| formula | symmetry | case | method | remark | highest-frequency Γ mode without LO–TO splitting [cm-1] |
|---|---|---|---|---|---|
| lithium hexafluorotantalate | Fm-3m, cubic | - | r2SCAN+D3(BJ)-ATM | without LO-TO splitting | 718 |
| ordered Al0.5Ga0.5S | Cm, monoclinic | - | rVV10 | without LO-TO splitting | 414 |
| Ag4Zn3 | I4/mmm | - | DFT (PBEsol) | without LO-TO splitting | 176 |
| CuGaTi2O6 | R3, rhombohedral | - | DFT (PBEsol) | without LO-TO splitting | 687 |
| Nb2Pt | I4/mcm, tetragonal | (001)-plane biaxial strain: -0.8% | PET-MAD-S 1.6 (machine-learned potential) | without LO-TO splitting | 263 |
| vanadium diantimonide | I4/mcm, tetragonal | in the FeSb2 lattice | HISS | without LO-TO splitting | 208 |
| ordered CdS0.75Se0.25 | I4/mmm, tetragonal | under uniaxial strain of -2% in the [100] direction | r2SCAN meta-GGA | without LO-TO splitting | 244 |
| Cs3KLi4O4 | P1, triclinic | - | DFT (PBEsol) | without LO-TO splitting | 813 |
| Y3PdAg2 | P4/mmm, tetragonal | pressurized to 0.5 GPa | r2SCAN meta-GGA | without LO-TO splitting | 162 |
| Li2Mg2TlGaO6 | C2, monoclinic | - | HSE06 hybrid DFT | without LO-TO splitting | 611 |
| CuZn2F6 | P4_2/mnm, tetragonal | - | r2SCAN meta-GGA | without LO-TO splitting | 532 |
| InSbS3 | C2/m, monoclinic | - | DFT-LDA | without LO-TO splitting | 312 |
| Cu2AgB | R3m | - | PET-OMat-S (machine-learned potential) | without LO-TO splitting | 519 |
| NaOsF6 | R-3m, rhombohedral | - | vdW-DF-C09 | without LO-TO splitting | 669 |
| CaTi2F10 | C2, monoclinic | - | r2SCAN meta-GGA | has imaginary modes; without LO-TO splitting | 720 |
| ordered Ba0.8Sr0.2O | I4/m, tetragonal | - | MACE-MPA-0 (machine-learned potential) | without LO-TO splitting | 285 |